Crystal	Space group	Theory	Remark	Magnetic moment [μB/formula unit]
Mn2SSe	No. 156	DFT (PBE)	another spin order may be lower	9.86
Rh4Ni6Ac5B10C5	No. 139	DFT (r2SCAN)	-	0.00
CeNbO4	C2/c	DFT (r2SCAN)	the magnetic order is undecided	1.00
ReLa2O5	No. 12	DFT (r2SCAN)	-	0.00
WSe7F48	No. 148	HSE06+D3	-	0.00
Hg4Mg6Sr5P10	No. 12	DFT (r2SCAN)	-	0.00
Ga2Pd3Ce	No. 191	DFT (PBE)	-	1.17
WCaF5	No. 14	r2SCAN+U	-	3.00
Rb4BrF3	No. 166	DFT (r2SCAN)	-	0.00
UCo3B2	P6/mmm	DFT (r2SCAN)	-	1.64
Ni7Fe2	No. 162	DFT (r2SCAN)	-	10.71
LiFeSn4	I4/mcm	DFT (PBE)	-	0.00
SRO	No. 140	revPBE	-	1.78
W2Nb3K3O15	No. 35	DFT (r2SCAN)	-	0.00
Co3Ge	Pm-3m	DFT (r2SCAN)	-	4.81
SiTeS	No. 14	DFT (r2SCAN)	-	0.00
NiCaO3	No. 148	r2SCAN+U	-	0.00
Fe5Sr4BaO15	No. 65	r2SCAN+U	-	20.0
SnCu2TeSe2	No. 36	r2SCAN+rVV10	-	0.00
Mg5Zn14AlO21H20F19	No. 1	DFT (r2SCAN)	-	0.00
VNBr	No. 164	DFT (PBE)	another spin order may be lower	0.52
palladium tetrafluoride	No. 148	DFT (r2SCAN)	-	0.00
In12CuSr19	No. 6	DFT (r2SCAN)	the magnetic order is undecided	0.02
YBr3	P63/mmc	r2SCAN+D4	-	0.00
OsMnMoZr	No. 119	DFT (PBE)	-	0.00
Mn3Sc2O8	No. 64	DFT (r2SCAN)	another spin order may be lower	11.00
GaV3C2	No. 194	DFT (r2SCAN)	-	0.00
AuCuLiSi	No. 216	DFT (r2SCAN)	-	0.00
ReTl2Br6	No. 12	HSEsol	not the ground state	3.00
VPtSe5	No. 63	r2SCAN+rVV10	-	0.00
BeAlGeN3	Cc	DFT (PBE)	-	0.00
BeZnS2	No. 33	r2SCAN+rVV10	-	0.00